Calculated properties

We ran DFT-PBEsol on a neutral Ru interstitial in CsRu2As2 [I4/mmm, tetragonal] (25-atom host supercell) and found that its electronic density of states near the Fermi level (within about 0.4 eV) is 0.845 states/eV per atom.

When La3Y3P2As4 [C2] (+3% uniaxial strain along [010], other dimensions held) is calculated with DFT (r2SCAN), the electronic density of states near the Fermi level (within about 0.4 eV) is 0.080 states/eV per atom, the energy relative to the unstrained structure is 9.939 meV/atom and the longitudinal stress in uniaxial tension (+) or compression (−) is 3.932 GPa.

We ran mBEEF on a Bi dopant on a Te site (site 1 of 3) in Ta2Mo2Se5Te3 [P3m1, trigonal] (site fraction 1/9) and found that its electronic density of states near the Fermi level (within about 0.4 eV) is 0.364 states/eV per atom, its electron spin polarization in an energy window around EF is -1.75 %, its net spin magnetisation per cell is 2.416 μB and its maximum local spin moment is 0.482 μB.

We ran DFT (LDA) on MnFe3N4 [Pc, monoclinic] (remark: doubtful: the average over energy may be far from the value at the Fermi level itself, and can even change the other way) and found that its electronic density of states near the Fermi level (within about 0.4 eV) is 0.793 states/eV per atom.

When Hf4MoGa [P4/mcc, tetragonal] is calculated with WC, the electronic density of states near the Fermi level (within about 0.4 eV) is 0.969 states/eV per atom.

We ran DFT (r2SCAN) on As substituting for P in La3Rh9P2 [P-3m1] (1 in 4) and found that its electronic density of states near the Fermi level (within about 0.4 eV) is 0.603 states/eV per atom.

When a Nb dopant on a Sn site in IrSn2 [Fm-3m, cubic] (site fraction 1/16) is calculated with r²SCAN+rVV10, the electronic density of states near the Fermi level (within about 0.4 eV) is 0.369 states/eV per atom.

When Pb substituting for Al in Ag3Al [C2/m] (1 in 8) is calculated with DFT (r2SCAN), the electronic density of states near the Fermi level (within about 0.4 eV) is 0.275 states/eV per atom.

We ran hybrid DFT (HSE06) on Mo3AlC2 MAX phase and found that its electronic density of states near the Fermi level (within about 0.4 eV) is 0.584 states/eV per atom, its GH is 112.3 GPa, its Hill-averaged Young's modulus is 291.7 GPa, its second-order elastic constant C11 is 398.4 GPa, its second-order elastic constant C12 is 175.6 GPa and its second-order elastic constant C13 is 159.6 GPa.

When Ca2Nb2SnGe [Cmcm] is calculated with DFT (LDA), the electronic density of states near the Fermi level (within about 0.4 eV) is 0.658 states/eV per atom.

When a neutral C interstitial in LaPt2ZnSi [P4/nmm, tetragonal] (30-atom host supercell) is calculated with optB88-vdW, the electronic density of states near the Fermi level (within about 0.4 eV) is 0.544 states/eV per atom.

When La3Ru [Pnma, orthorhombic] is calculated with DFT-PBEsol, the electronic density of states near the Fermi level (within about 0.4 eV) is 1.138 states/eV per atom.

When Cr3Cu [Pm-3n, cubic] is calculated with DFT-PBEsol, the electronic density of states near the Fermi level (within about 0.4 eV) is 1.133 states/eV per atom.

When Re4Se5Te3 [P3m1, trigonal] is calculated with r²SCAN+D3(BJ), the electronic density of states near the Fermi level (within about 0.4 eV) is 0.788 states/eV per atom.

We ran HISS on a neutral O interstitial in Ti9ZnIn2 [P4/mmm] (24-atom cell) and found that its electronic density of states near the Fermi level (within about 0.4 eV) is 0.643 states/eV per atom.

We ran HISS on Pb substituting for As in MnPd5As [P4/mmm] (1 in 4) and found that its electronic density of states near the Fermi level (within about 0.4 eV) is 0.234 states/eV per atom, its electron spin polarization in an energy window around EF is 10.93 %, its net spin magnetisation per cell is 18.76 μB and its maximum local spin moment is 4.610 μB.